First-principles data

Compound; Space group; System; Theory; Remark; Result
TlSbF₄; C2, No. 5; -1% (001) biaxial strain; PBEsol; doubtful: it relaxed to a cell whose proportions differ from the given one's by over 8%; softest optical mode frequency at q = 0 (negative if unstable) 41.53 cm^-1
AlAu₂Cu₉; P3̄m1, No. 164; -; r2SCAN; -; softest optical mode frequency at q = 0 (negative if unstable) 63.85 cm^-1
Sb₂Al₃P₅; I4̄m2, No. 119; under an applied pressure of 3 GPa; LDA; -; softest optical mode frequency at q = 0 (negative if unstable) -43.30 cm^-1
AlB₂; P6/mmm, No. 191; uniaxial [0001] strain of +1%, laterally clamped; PBEsol; -; softest optical mode frequency at q = 0 (negative if unstable) 290.1 cm^-1
Ga3AlP2Sb2; P3m1; -; PBEsol; -; softest optical mode frequency at q = 0 (negative if unstable) 37.19 cm^-1
NaNbF6; Fm-3m; on the lattice of InNbF6; N12; -; softest optical mode frequency at q = 0 (negative if unstable) -69.46 cm^-1
Pb₄CoCuAg₂N₂; I4/mmm, No. 139; -; HSE06; -; softest optical mode frequency at q = 0 (negative if unstable) -26.23 cm^-1
MgCdZn2S4; R3m; -; LDA; -; softest optical mode frequency at q = 0 (negative if unstable) 38.97 cm^-1
Ti₄CuZn; P4/mmm, No. 123; -; MACE-MPA-0 (machine-learned potential); -; softest optical mode frequency at q = 0 (negative if unstable) 101.2 cm^-1
LuLi5F8; I-4m2; -; HSE06; -; softest optical mode frequency at q = 0 (negative if unstable) 51.76 cm^-1
TiPtHg; P4/nmm; +1.2% shear strain between [100] and [001]; HSE06; -; softest optical mode frequency at q = 0 (negative if unstable) 45.19 cm^-1
MgCd2Zn2Te5; R3m; -; PET-OMat-S (machine-learned potential); -; softest optical mode frequency at q = 0 (negative if unstable) 22.36 cm^-1
Nb₄Mo₃Ir; Pmmm, No. 47; -; HSE06; -; softest optical mode frequency at q = 0 (negative if unstable) 100.3 cm^-1
In2Al5Sb4As3; R3m; -; HSE06; -; softest optical mode frequency at q = 0 (negative if unstable) 28.90 cm^-1
Mg2Hg3Se3Te2; R3m; +1.5% biaxial strain in the (0001) plane; PBEsol; -; softest optical mode frequency at q = 0 (negative if unstable) 16.91 cm^-1
MgSn₂S₂Se; Immm, No. 71; -; r2SCAN; -; softest optical mode frequency at q = 0 (negative if unstable) -103.2 cm^-1
GeC; P42/mnm; -; PET-OMAD-S+D3(BJ) (machine-learned potential); -; softest optical mode frequency at q = 0 (negative if unstable) 71.02 cm^-1
MgCdHgS₃; P3m1, No. 156; -; PBEsol; -; softest optical mode frequency at q = 0 (negative if unstable) 29.18 cm^-1
CF₅NS₂; P1̄, No. 2; under an applied pressure of 2 GPa; MACE-MPA-0+D3(BJ) (machine-learned potential); -; softest optical mode frequency at q = 0 (negative if unstable) 49.51 cm^-1
Ba2Mn4PbGe3; Amm2; -; r2SCAN; doubtful: it relaxed to a cell whose proportions differ from the given one's by over 8%; softest optical mode frequency at q = 0 (negative if unstable) 55.73 cm^-1
BaPdH₆; R3̄m, No. 166; -; PBEsol; -; "softest optical mode frequency at q = 0 (negative if unstable) 81.99 cm^-1; mean electronic dielectric constant ε∞ 5.463; directionally averaged long-wavelength refractive index 2.337; refractive index difference ne − no 0.078"
Cu2GeTe3; Imm2; +1% biaxial strain in the (010) plane; PET-MAD-S 1.6 (machine-learned potential); -; softest optical mode frequency at q = 0 (negative if unstable) 52.10 cm^-1
MoCo₄Pt; F4̄3m, No. 216; -; PBEsol; -; softest optical mode frequency at q = 0 (negative if unstable) 83.74 cm^-1
epsilon-Fe2N-type V₂C; -; -; PBEsol; -; softest optical mode frequency at q = 0 (negative if unstable) 188.3 cm^-1